Ge3C (R3m, rhombohedral) by PET-OMat-S (machine-learned potential) → volume of the conventional unit cell (hexagonal axes, Z = 3) 211.5 Å³
NaScSiO4 (R-3, rhombohedral) by r2SCAN → unit-cell volume (hexagonal axes) 583.0 Å³, number of atoms in the cell 42
SrAuP (P-6m2, hexagonal) by r2SCAN → unit cell volume (Z = 1) 69.75 Å³
RhPt2Pd8 (C2/m) by PET-MAD-S 1.6 (machine-learned potential) → unit-cell volume (22 atoms) 326.2 Å³